Simulation summary

Formula; Space group; Case; Theory; Remark; E_surf [J/m^2]
pyrite iron disulfide(110) surface; No. 205; S termination above Fe2S2; DFT (r2SCAN); -; 1.62
Hf2ZrCo9(01-12) surface; No. 166; -; DFT (r2SCAN); -; 2.36
CuAlP2S6(001) surface; No. 5; -; r2SCAN+rVV10; -; 0.14
magnesium scandium selenide spinel(311) surface; -; -; r2SCAN+rVV10; -; 0.80
NdBi2TiNbO9(001) surface; No. 4; -; DFT (r2SCAN); -; 0.78
Ta2Au(301) surface; No. 136; -; DFT (r2SCAN); -; 2.42
SrO2; C2/c; (111) surface, ending in O over Sr, O and O; DFT (r2SCAN); -; 0.65
ZrMoGe(001) surface; No. 62; film thickness 4.1 Å; HSE12s; doubtful: it includes the strain energy of another functional's geometry; 2.53
Al4GeO8(20-1) surface; No. 12; -; DFT (r2SCAN); -; 1.10
Cu6ZnO8(111) surface; No. 225; -; DFT (r2SCAN); -; 0.75
Fe8VO4(PO4)7(10-2) surface; No. 1; -; r2SCAN+U; -; 0.49
YMgAu4(001) surface; No. 12; half a layer of Mg termination above Au; DFT (r2SCAN); -; 1.06
Ti2Te3; R-3; (2-1-16) surface, ending in 3 Te over Ti; r2SCAN+rVV10; -; 0.63
Au2Ag6Sb; Immm; (010) surface, 4.3 Å film; DFT (PBEsol); -; 1.08
Ni3C (nickel carbide); No. 167; (01-12) facet, ISPIN = 1; DFT (r2SCAN); -; 2.00
PdV2S6(20-1) surface; No. 12; -; r2SCAN+rVV10; -; 0.22
Pt2ThO4(211) surface; No. 88; -; DFT (r2SCAN); -; 1.19
Ag2O3 (silver(III) oxide); No. 43; (110) facet, film thickness 16.2 Å; TM; doubtful: it includes the strain energy of another functional's geometry; 1.59
Rh2MnGa(110) surface; No. 225; Rh2MnGa termination above Rh2MnGa; DFT (r2SCAN); -; 1.92
AuSiP(11-20) surface; No. 160; AuSiP termination above AuSiP; DFT (r2SCAN); -; 0.88
KZnSb(11-20) surface; No. 187; film thickness 4.5 Å; PET-OMat-S (machine-learned potential); -; 0.33
LaCrF6(001) surface; No. 225; film thickness 12.6 Å; hybrid DFT (HSE06); -; 0.56
Mn4Fe3Al2(011) surface; No. 2; -; DFT (r2SCAN); -; 1.80
2H delafossite YCuO2(21-30) surface; -; -; DFT (r2SCAN); -; 1.05